First-principles data

- Mg3Cu2AgIn3 (P-62m, no. 189): r2SCAN heat of formation -0.06 eV per atom
- Al3B3Sb4As2 (P3m1, no. 156): LDA heat of formation 0.21 eV per atom
- Sc2RuCuGa4 (Amm2, no. 38): r2SCAN heat of formation -0.57 eV per atom
- Tl3AgNp2S6 (C2/m, no. 12): r2SCAN+rVV10 heat of formation -1.12 eV per atom
- CaZn3Fe8O16 (C2): r2SCAN+U heat of formation -1.80 eV per atom
- K2YCoO4 (Pm, no. 6): HSE06 heat of formation -1.99 eV per atom
- rock-salt PdH: PBEsol heat of formation -0.16 eV per atom
- CaLaAsSe (R3m, no. 160): HSE06 heat of formation -1.95 eV per atom
- Rb2BaGeBr6 (P21/c): r2SCAN+rVV10 heat of formation -1.70 eV per atom
- Ag5AlF8 (I-4, no. 82): r2SCAN heat of formation -1.80 eV per atom
- Ti4NiAg (P4/mmm): r2SCAN heat of formation -0.16 eV per atom
- Rb2H2Te (C2/c, no. 15): r2SCAN+rVV10 heat of formation -0.74 eV per atom